Calculated properties

Task: estimate the r2SCAN result for La$_3$AgAl$_2$ in P4/mmm.
Answer: interband ε2 (3 eV) 9.8 and interband ε2 (5 eV) 4.8